{"compound": "β-PbTeO3", "system": "lead-on-tellurium antisite defect, in the growth that favours it most", "method": "r²SCAN with HSE06 band edges", "remark": "further charges may be stable", "formation energy (charge 0, Fermi level at VBM) [eV]": 2.51, "formation energy (charge -2, Fermi level at VBM) [eV]": 5.42}
{"compound": "monoclinic O6 S2 Sn1", "space_group": "P2_1/c", "system": "aluminum replacing tin, in the growth that favours it most", "method": "r²SCAN with HSE06 band edges", "remark": "further charges may be stable", "formation energy (charge -1, Fermi level at VBM) [eV]": 3.16}
{"compound": "triclinic Al17 N3 O21", "space_group": "P1", "system": "aluminum-on-nitrogen antisite defect, site 1a at 0.48 0.24 0.51, in the growth that favours it most", "method": "r²SCAN with HSE06 band edges", "formation energy (charge +1, Fermi level at VBM) [eV]": 3.95, "formation energy (charge 0, Fermi level at VBM) [eV]": 8.50, "formation energy (charge -1, Fermi level at VBM) [eV]": 13.72, "formation energy (charge -2, Fermi level at VBM) [eV]": 19.16}
{"compound": "chalcopyrite CuAlSe2", "system": "hydrogen in an interstitial position, in the growth that favours it most", "method": "r²SCAN with HSE06 band edges", "formation energy (charge +1, Fermi level at VBM) [eV]": 1.07, "formation energy (charge -1, Fermi level at VBM) [eV]": 2.94}
{"compound": "ZnSO4", "space_group": "Pnma", "system": "F on O's site, site 4c at 0.13 0.25 0.77, in the growth that favours it most", "method": "r²SCAN with HSE06 band edges", "remark": "By its imaginary polar vibration the perfect crystal would distort at 0 K, and these numbers are for the undistorted form", "formation energy (charge +1, Fermi level at VBM) [eV]": -2.05, "formation energy (charge 0, Fermi level at VBM) [eV]": 1.81, "formation energy (charge -1, Fermi level at VBM) [eV]": 4.66}
{"compound": "orthorhombic I1 La1 O9 V2", "space_group": "Pbcm", "system": "fluorine replacing oxygen, site 4d at 0.48 1.0 0.25, in equilibrium with the phases into which the crystal would decompose", "method": "r²SCAN with HSE06 band edges", "formation energy (charge +1, Fermi level at VBM) [eV]": -1.13, "formation energy (charge 0, Fermi level at VBM) [eV]": 1.87, "formation energy (charge -1, Fermi level at VBM) [eV]": 4.96}
{"compound": "monoclinic Ba2 P2 S6", "space_group": "P2_1/c", "system": "arsenic replacing sulfur, site 4e at 0.31 0.53 0.25, in the growth that favours it most", "method": "r²SCAN+rVV10 with HSE06 band edges", "formation energy (charge +3, Fermi level at VBM) [eV]": -0.29, "formation energy (charge +2, Fermi level at VBM) [eV]": -0.05, "formation energy (charge +1, Fermi level at VBM) [eV]": 0.34, "formation energy (charge 0, Fermi level at VBM) [eV]": 1.38, "formation energy (charge -1, Fermi level at VBM) [eV]": 3.32}
{"compound": "chalcopyrite ZnSnN2", "space_group": "I-42d", "system": "oxygen replacing nitrogen, in equilibrium with the phases into which the crystal would decompose", "method": "r²SCAN with HSE06 band edges", "remark": "further charges may be stable", "formation energy (charge +1, Fermi level at VBM) [eV]": -0.94}
{"compound": "orthorhombic Pt1 Sb1 Si1", "space_group": "Pbca", "system": "hydrogen in an interstitial position, in the growth that favours it most", "method": "r²SCAN with HSE06 band edges", "formation energy (charge +1, Fermi level at VBM) [eV]": 1.46, "formation energy (charge 0, Fermi level at VBM) [eV]": 1.83, "formation energy (charge -1, Fermi level at VBM) [eV]": 2.69}
{"compound": "orthorhombic Be1 Cd1 S2", "space_group": "Pna2_1", "system": "vacant cadmium site, in the growth that favours it most", "method": "r²SCAN with HSE06 band edges", "remark": "further charges may be stable", "formation energy (charge +4, Fermi level at VBM) [eV]": 1.26, "formation energy (charge +2, Fermi level at VBM) [eV]": 0.80, "formation energy (charge +1, Fermi level at VBM) [eV]": 1.65, "formation energy (charge 0, Fermi level at VBM) [eV]": 2.48, "formation energy (charge -1, Fermi level at VBM) [eV]": 3.29, "formation energy (charge -2, Fermi level at VBM) [eV]": 4.67}
{"compound": "YWN3", "space_group": "P21/m", "system": "interstitial H, in the growth that favours it most", "method": "r²SCAN with HSE06 band edges", "formation energy (charge +1, Fermi level at VBM) [eV]": -0.99, "formation energy (charge 0, Fermi level at VBM) [eV]": 1.37, "formation energy (charge -1, Fermi level at VBM) [eV]": 3.74}
{"compound": "trigonal Sb2 Sr1 Zn2", "space_group": "P-3m1", "system": "holmium replacing strontium, in the growth that favours it most", "method": "r²SCAN+rVV10 with HSE06 band edges", "formation energy (charge +1, Fermi level at VBM) [eV]": 0.49, "formation energy (charge 0, Fermi level at VBM) [eV]": 0.86}
{"compound": "tetragonal ZrO2", "system": "iron replacing zirconium, in the growth that favours it most", "method": "r²SCAN with HSE06 band edges", "remark": "further charges may be stable", "formation energy (charge +2, Fermi level at VBM) [eV]": 0.12, "formation energy (charge -1, Fermi level at VBM) [eV]": 3.55}
{"compound": "monoclinic Sb1 Se2", "space_group": "C2/m", "system": "vacant antimony site, in the growth that favours it most", "method": "r²SCAN+rVV10 with HSE06 band edges", "formation energy (charge +3, Fermi level at VBM) [eV]": 0.36, "formation energy (charge +1, Fermi level at VBM) [eV]": 0.35, "formation energy (charge -1, Fermi level at VBM) [eV]": 1.75, "formation energy (charge -3, Fermi level at VBM) [eV]": 2.52}
{"compound": "monoclinic B3 O9 Rb1 Zn4", "space_group": "P2/c", "system": "aluminum replacing zinc, site 4g at 0.21 0.33 0.56, in the growth that favours it most", "method": "r²SCAN with HSE06 band edges", "formation energy (charge +1, Fermi level at VBM) [eV]": -2.54}
{"compound": "trigonal In2 Mg2 Se5", "space_group": "P-3m1", "system": "vacant selenium site, site 1a at 0 0 0, in the growth that favours it most", "method": "r²SCAN+rVV10 with HSE06 band edges", "remark": "further charges may be stable", "formation energy (charge +2, Fermi level at VBM) [eV]": -1.08, "formation energy (charge +1, Fermi level at VBM) [eV]": 0.31, "formation energy (charge 0, Fermi level at VBM) [eV]": 1.74}
{"compound": "orthorhombic Mg1 O3 Zn2", "space_group": "Imm2", "system": "nitrogen replacing oxygen, site 4d at 0 0.17 0.75, in the growth that favours it most", "method": "r²SCAN with HSE06 band edges", "formation energy (charge +1, Fermi level at VBM) [eV]": 1.80, "formation energy (charge 0, Fermi level at VBM) [eV]": 2.59, "formation energy (charge -1, Fermi level at VBM) [eV]": 4.73}
{"compound": "CuScSb2S5", "space_group": "Cmc21", "system": "Sc on Cu's site, in the growth that favours it most", "method": "r²SCAN+rVV10 with HSE06 band edges", "formation energy (charge +1, Fermi level at VBM) [eV]": 1.48, "formation energy (charge 0, Fermi level at VBM) [eV]": 2.77, "formation energy (charge -1, Fermi level at VBM) [eV]": 4.35, "formation energy (charge -2, Fermi level at VBM) [eV]": 5.64, "formation energy (charge -3, Fermi level at VBM) [eV]": 7.06, "formation energy (charge -4, Fermi level at VBM) [eV]": 8.65}
{"compound": "monoclinic As1 F1 S1", "space_group": "P2_1/m", "system": "native sulfur interstitial, in the growth that favours it most", "method": "r²SCAN+rVV10 with HSE06 band edges", "remark": "further charges may be stable", "formation energy (charge 0, Fermi level at VBM) [eV]": 0.82}
{"compound": "trigonal As2 Ca1 Mg2", "space_group": "P-3m1", "system": "vacant arsenic site, in the growth that favours it most", "method": "r²SCAN with HSE06 band edges", "remark": "further charges may be stable", "formation energy (charge +2, Fermi level at VBM) [eV]": 0.15, "formation energy (charge +1, Fermi level at VBM) [eV]": 0.27, "formation energy (charge 0, Fermi level at VBM) [eV]": 2.15}
{"compound": "Ruddlesden-Popper Sr2TiO4", "space_group": "I4/mmm", "system": "Pr on Sr's site, in the growth that favours it most", "method": "r²SCAN with HSE06 band edges", "remark": "Its formation energy is below zero at every Fermi level, so either the crystal takes up this defect in bulk, or a competing phase that would limit it isn't listed", "formation energy (charge +1, Fermi level at VBM) [eV]": -4.06, "formation energy (charge 0, Fermi level at VBM) [eV]": -0.55}
{"compound": "α-CuAlCl4", "system": "vacant chlorine site, in the growth that favours it most", "method": "r²SCAN with HSE06 band edges", "formation energy (charge +1, Fermi level at VBM) [eV]": 0.64, "formation energy (charge 0, Fermi level at VBM) [eV]": 2.62, "formation energy (charge -1, Fermi level at VBM) [eV]": 4.64}
{"compound": "C2H10N2O6P2Zn2", "space_group": "P21/c", "system": "P vacancy, in equilibrium with the phases into which the crystal would decompose", "method": "r²SCAN+rVV10 with HSE06 band edges", "formation energy (charge -3, Fermi level at VBM) [eV]": 19.51}
{"compound": "monoclinic Bi1 Br1 Cd1 S2", "space_group": "C2/m", "system": "oxygen replacing bromine, in the growth that favours it most", "method": "r²SCAN with HSE06 band edges", "formation energy (charge +2, Fermi level at VBM) [eV]": 0.56, "formation energy (charge +1, Fermi level at VBM) [eV]": 1.02, "formation energy (charge -1, Fermi level at VBM) [eV]": 2.91}
{"compound": "C6H2PO2F5", "space_group": "P21", "system": "S on F's site, site 2a at 0.22 0.74 0.64, in the growth that favours it most", "method": "r²SCAN+rVV10 with HSE06 band edges", "formation energy (charge +1, Fermi level at VBM) [eV]": -0.28, "formation energy (charge 0, Fermi level at VBM) [eV]": 0.29, "formation energy (charge -1, Fermi level at VBM) [eV]": 3.12}
{"compound": "monoclinic O5 Ta1 V1", "space_group": "P2_1/c", "system": "cobalt replacing tantalum, site 4e at 0.06 0.25 0.36, in the growth that favours it most", "method": "r²SCAN with HSE06 band edges", "formation energy (charge +3, Fermi level at VBM) [eV]": 0.14, "formation energy (charge +2, Fermi level at VBM) [eV]": 2.08, "formation energy (charge +1, Fermi level at VBM) [eV]": 2.99, "formation energy (charge 0, Fermi level at VBM) [eV]": 3.95, "formation energy (charge -1, Fermi level at VBM) [eV]": 4.89, "formation energy (charge -2, Fermi level at VBM) [eV]": 6.32}
{"compound": "hexagonal Ca2 Cu1 P3 Zn2", "space_group": "P6_3/mmc", "system": "vacant copper site, in the growth that favours it most", "method": "r²SCAN with HSE06 band edges", "formation energy (charge +1, Fermi level at VBM) [eV]": 0.42, "formation energy (charge 0, Fermi level at VBM) [eV]": 0.20, "formation energy (charge -1, Fermi level at VBM) [eV]": 0.26}
{"compound": "tetragonal S3 Sr1", "space_group": "P-42_1m", "system": "chlorine replacing sulfur, site 4e at 0.18 0.68 0.47, in the growth that favours it most", "method": "r²SCAN with HSE06 band edges", "formation energy (charge +1, Fermi level at VBM) [eV]": 0.57, "formation energy (charge 0, Fermi level at VBM) [eV]": 1.17, "formation energy (charge -1, Fermi level at VBM) [eV]": 2.48}
{"compound": "trigonal Mg1 O2 Zn1", "space_group": "P3m1", "system": "aluminum replacing magnesium, in the growth that favours it most", "method": "r²SCAN with HSE06 band edges", "formation energy (charge +1, Fermi level at VBM) [eV]": -2.70, "formation energy (charge 0, Fermi level at VBM) [eV]": 0.76}
{"compound": "tetragonal Cd3 Mg1 Te4", "space_group": "I-42m", "system": "fluorine replacing tellurium, in the growth that favours it most", "method": "r²SCAN+rVV10 with HSE06 band edges", "formation energy (charge +1, Fermi level at VBM) [eV]": 1.15, "formation energy (charge 0, Fermi level at VBM) [eV]": 2.95, "formation energy (charge -1, Fermi level at VBM) [eV]": 3.86, "formation energy (charge -2, Fermi level at VBM) [eV]": 6.47}
{"compound": "4H-SiC", "system": "nickel in an interstitial position, in the growth that favours it most", "method": "r²SCAN with HSE06 band edges", "remark": "further charges may be stable", "formation energy (charge +2, Fermi level at VBM) [eV]": 3.29, "formation energy (charge +1, Fermi level at VBM) [eV]": 3.59, "formation energy (charge 0, Fermi level at VBM) [eV]": 4.29}
{"compound": "orthorhombic Al2 Ca2 O9 Sn2", "space_group": "Pbcn", "system": "lithium replacing calcium, in the growth that favours it most", "method": "r²SCAN with HSE06 band edges", "remark": "further charges may be stable", "formation energy (charge 0, Fermi level at VBM) [eV]": 2.13, "formation energy (charge -1, Fermi level at VBM) [eV]": 3.80}